Computed values

| Formula | Space group | Functional | Mean vibrational wavenumber of the Fe sublattice [1/cm] | Mean vibrational wavenumber of the Pd sublattice [1/cm] |
|---|---|---|---|---|
| L10 FePd | P4/mmm, tetragonal | r²SCAN | 175 | 151 |